| Compound | Space group | Functional | Result |
|---|---|---|---|
| Ga2Al3O8 | C2/m | r²SCAN | conventional cell volume 253.0 Å³; number of atoms in the cell 26; volume per atom 9.730 Å³ |
| CsNaMg2Sb2 | P-3m1 | PBEsol | conventional cell volume 189.8 Å³; number of formula units Z 1 |